{"formula": "vacancy-ordered double perovskite Cs2SnI6", "xc": "DFT-LDA", "unit-cell volume [Å³]": 1465, "number of formula units Z": 4}
{"formula": "Ag2InTaTe4", "sg": "I-42m", "xc": "r2SCAN+rVV10", "unit-cell volume [Å³]": 541.6, "number of atoms in the cell": 16}
{"formula": "Sr2PbO4", "sg": "Pbam", "xc": "r²SCAN", "unit-cell volume (Z = 2) [Å³]": 219.5, "volume per atom [Å³]": 15.68}
{"formula": "In3Ge", "sg": "I4/mmm", "xc": "PET-OMat-S (machine-learned potential)", "remark": "doubtful: it relaxed to a cell whose proportions differ from the given one's by over 8%", "unit-cell volume [Å³]": 204.3, "number of formula units Z": 2}
{"formula": "MgZnO2", "sg": "R3m", "xc": "vdW-DF-cx", "unit-cell volume (hexagonal axes) [Å³]": 146.1, "number of formula units Z": 3, "volume per atom [Å³]": 12.18}
{"formula": "K2CdSnCl6", "sg": "R3", "xc": "r2SCAN+rVV10", "unit-cell volume (hexagonal axes, Z = 3) [Å³]": 867.3}
{"formula": "ilmenite-type ZnSiO3", "xc": "MACE-MPA-0 (machine-learned potential)", "unit-cell volume (hexagonal axes, 30 atoms) [Å³]": 279.9, "volume per atom [Å³]": 9.329}
{"formula": "PbSi3C4", "sg": "P-43m", "xc": "GGA-PBEsol", "unit-cell volume [Å³]": 95.62, "number of atoms in the cell": 8}
{"formula": "NbVO5", "sg": "Ama2", "xc": "r²SCAN", "remark": "doubtful: the cells may differ in a second way, such as a distortion that only some of them made, so their differences needn't come from the stated change", "unit-cell volume (Z = 4) [Å³]": 567.7}
{"formula": "Pb2CSn", "sg": "P63mc", "xc": "SevenNet-0 (machine-learned potential)", "unit-cell volume (8 atoms) [Å³]": 214.0, "volume per atom [Å³]": 26.75}
{"formula": "CdZnSnGeO6", "sg": "R3", "xc": "r²SCAN", "unit-cell volume (hexagonal axes) [Å³]": 339.7, "number of formula units Z": 3}
{"formula": "EuZrN2", "sg": "Fd-3m", "xc": "r²SCAN", "unit-cell volume [Å³]": 889.6, "number of formula units Z": 16}
{"formula": "Hf14Ru20Ga11", "sg": "I4/m", "xc": "r²SCAN", "unit-cell volume [Å³]": 1417, "number of formula units Z": 2, "volume per atom [Å³]": 15.74}
{"formula": "Na4CoO3", "sg": "Cc", "xc": "r²SCAN", "unit-cell volume [Å³]": 496.6, "number of formula units Z": 4}
{"formula": "AuCu2AsSe4", "sg": "P-42m", "xc": "GGA-PBE", "unit-cell volume (Z = 1) [Å³]": 188.8}
{"formula": "EuNi4Cu", "sg": "Cmmm", "xc": "r²SCAN", "unit-cell volume (12 atoms) [Å³]": 166.8}
{"formula": "VFe3", "sg": "I4/mmm", "xc": "MACE-MPA-0 (machine-learned potential)", "unit-cell volume [Å³]": 92.61, "number of atoms in the cell": 8}
{"formula": "Li23AgNb8O32", "sg": "Cm", "xc": "HSE", "unit-cell volume [Å³]": 1215, "number of formula units Z": 2, "volume per atom [Å³]": 9.490}
{"formula": "NbMnSb", "sg": "P4/nmm", "xc": "r²SCAN", "unit-cell volume (6 atoms) [Å³]": 119.1}
{"formula": "Li2PbTe2", "sg": "P-3m1", "xc": "r²SCAN", "unit-cell volume [Å³]": 141.1, "number of atoms in the cell": 5}
{"formula": "Mg2WSe4", "sg": "P21/c", "xc": "r2SCAN+rVV10", "unit-cell volume [Å³]": 1270, "number of atoms in the cell": 56, "volume per atom [Å³]": 22.67}
{"formula": "La2Ir2Ni", "sg": "Immm", "xc": "r²SCAN", "unit-cell volume [Å³]": 210.0, "number of formula units Z": 2}
{"formula": "Lu5In3", "sg": "P63/mcm", "xc": "r2SCAN+rVV10", "unit-cell volume [Å³]": 422.7, "number of atoms in the cell": 16}
{"formula": "LaInOSe2", "sg": "P4/nmm", "xc": "r²SCAN", "unit-cell volume (Z = 2) [Å³]": 230.4}